Simulation summary

Zr<sub>3</sub>Ge (No. 86) | LDA | unit cell volume: 635.2 Å³ | number of formula units Z: 8 | volume per atom: 19.85 Å³
2H-molybdenum(IV) telluride | r2SCAN | unit cell volume (6 atoms): 162.1 Å³
YInSe<sub>3</sub> (No. 8) | PET-OMat-S+D3(BJ) (machine-learned potential) | unit cell volume (10 atoms): 284.1 Å³
D019 yttrium trialuminide | vdW-DF2 | cell volume (8 atoms): 164.8 Å³ | volume per atom: 20.60 Å³
LaZrAg2Sb2 (P-3m1) | PBEsol | conventional cell volume (6 atoms): 137.5 Å³ | volume per atom: 22.92 Å³
ZrIr<sub>2</sub> (No. 227) | PBE | unit cell volume (Z = 8): 409.0 Å³ | volume per atom: 17.04 Å³
GeIBr (Pmmn) | rev-vdW-DF2 | volume of the unit cell (Z = 2): 197.3 Å³ | volume per atom: 32.88 Å³
BiCd<sub>2</sub>O<sub>2</sub>(PO<sub>4</sub>) (No. 62) | r2SCAN | conventional cell volume: 558.4 Å³ | number of atoms in the cell: 40 | volume per atom: 13.96 Å³
H<sub>2</sub>CdO<sub>2</sub> (No. 164) | rev-vdW-DF2 | volume of the conventional unit cell: 50.18 Å³ | number of atoms in the cell: 5
Rb2TlPO4 (Imm2) | MACE-MPA-0 (machine-learned potential) | volume of the unit cell: 320.2 Å³ | number of atoms in the cell: 16
CsNb<sub>2</sub>O<sub>4</sub> (No. 25) | r2SCAN | unit-cell volume: 226.0 Å³ | number of atoms in the cell: 14
MgFeCr<sub>4</sub>O<sub>8</sub> (No. 216) | r2SCAN+U | volume of the conventional unit cell (Z = 4): 586.9 Å³
Ti<sub>4</sub>W<sub>3</sub>IrSi<sub>8</sub> (No. 6) | LDA | volume of the unit cell (16 atoms): 222.2 Å³ | volume per atom: 13.89 Å³
Ni<sub>2</sub>CuSn (No. 123) | HSE06 | conventional cell volume: 52.09 Å³ | number of formula units Z: 1 | volume per atom: 13.02 Å³
MgBe2H6 (P21/c) | r2SCAN | unit-cell volume: 325.8 Å³ | number of atoms in the cell: 36
cadmium germanium diphosphide chalcopyrite | HSE06 | volume of the conventional unit cell (16 atoms): 359.9 Å³
titanium disulphide (No. 136) | r2SCAN+rVV10 | conventional cell volume: 116.7 Å³ | number of formula units Z: 2
HfLiZn (No. 187) | PBEsol | cell volume V: 48.85 Å³ | number of atoms in the cell: 3 | volume per atom: 16.28 Å³
vanadium monoboride (No. 62) | MACE-MPA-0 (machine-learned potential) | cell volume V (8 atoms): 72.90 Å³
NiIrP<sub>6</sub> (No. 12) | r2SCAN | conventional cell volume: 499.8 Å³ | number of formula units Z: 4
MgCdZn4O6 (P3m1) | PBEsol | unit cell volume (12 atoms): 150.2 Å³
UCI (C2/m) | r2SCAN+rVV10 | unit cell volume: 291.7 Å³ | number of atoms in the cell: 12
scheelite-type CaMoO4 (I41/a) | PBEsol | unit cell volume (24 atoms): 306.3 Å³ | volume per atom: 12.76 Å³
CsYS<sub>2</sub> (No. 166) | PBEsol | unit cell volume (hexagonal axes): 335.8 Å³ | number of formula units Z: 3
HgZn<sub>3</sub>Se<sub>4</sub> (No. 160) | CAM-B3LYP | unit cell volume (hexagonal axes, 24 atoms): 592.8 Å³ | volume per atom: 24.70 Å³
NbNiSi (No. 74) | HISS | volume of the conventional unit cell (Z = 4): 153.3 Å³
cubic perovskite lanthanum cobaltate | r2SCAN | unit cell volume (5 atoms): 55.85 Å³
lanthanum monoarsenide (No. 216) | PET-OMAD-S (machine-learned potential) | unit-cell volume: 305.3 Å³ | number of atoms in the cell: 8 | volume per atom: 38.16 Å³
Hf2Rh3Ga (P-3m1) | r2SCAN | volume of the conventional unit cell: 192.7 Å³ | number of atoms in the cell: 12
Na<sub>2</sub>NiSnTe<sub>4</sub> (No. 82) | r2SCAN | cell volume (Z = 2): 498.2 Å³
Bi<sub>4</sub>Ti<sub>9</sub>O<sub>18</sub> (No. 2) | PBEsol | unit cell volume (Z = 2): 988.3 Å³
elemental cadmium (No. 139) | r2SCAN | conventional cell volume: 44.51 Å³ | number of atoms in the cell: 2